Simulation summary

orthorhombic TiTaB₃ [Cmcm] was studied in r2SCAN, where its Fermi-level DOS including spin-orbit effects equals 0.14 per eV per atom and its cohesive energy with SOC equals 7.16 eV/atom.

Hf incorporated on the Tb sublattice in xenotime TbPO₄ was studied in r2SCAN with HSE06 band edges (remark: 4f levels left out), where its charge-state transition level (0/1+) referenced to the VBM equals 5.91 eV, its charge-state transition level (0/1+) under the CBM equals 1.97 eV, its charge-state transition level (1-/0) referenced to the VBM equals 7.40 eV and its charge-state transition level (1-/0) under the CBM equals 0.48 eV.

orthorhombic Sc₃O₂F₅ [Pnma] was studied in HSE06, where its computed E_g^dir equals 6.86 eV and its computed band gap with SOC equals 6.80 eV.

Within r2SCAN, FeSi [C2/m] is found to have an average QTAIM atomic volume of Fe of 10.9 Å³ and an average QTAIM atomic volume of Si of 11.2 Å³.

Within Boltzmann equation in r2SCAN, hexagonal Mg₂ZrCrC₂N₂ [P6₃/mmc] (temperature: 300) is found to have an average phonon linewidth-to-frequency ratio at 300 K from the Boltzmann transport equation with r2SCAN of 1.29 % and a r2SCAN BTE coherent share of κ_lat at 300 K of 1.75 %.

Within r2SCAN, orthorhombic La₂GeS₅ [Pbam] is found to have a real part of the relative permittivity at 633 nm of 8.3 and an imaginary part of the dielectric function at 633 nm of 4.8.

N on O's site in CdGaON [Pca21] was studied in r2SCAN with HSE06 band edges, where its charge-state transition level (1-/0) referenced to the VBM equals 0.99 eV and its charge-state transition level (1-/0) under the CBM equals 0.67 eV.

Hf2Ru3Sb2 [R3m] was studied in r2SCAN, where its heat of formation equals -0.67 eV/atom.

Within HSE06, monoclinic NbOIBr [C2] is found to have a computed E_g^dir of 1.87 eV, a computed band gap with SOC of 1.54 eV and a computed E_g^dir (with SOC) of 1.78 eV.

Within r2SCAN+rVV10, monoclinic YAlSe₃ [Cm] is found to have a heat of formation of -1.56 eV/atom.

Within LDA, Ba2CaSnTe4 [P2/m] is found to have a cell volume per atom of 35.3 Å³/atom.

rhombohedral CaSc₃Pd₄ [R3̄m] was studied in r2SCAN, where its interband contribution to ε_2 at 3 eV equals 4.7 and its interband contribution to ε_2 at 5 eV equals 11.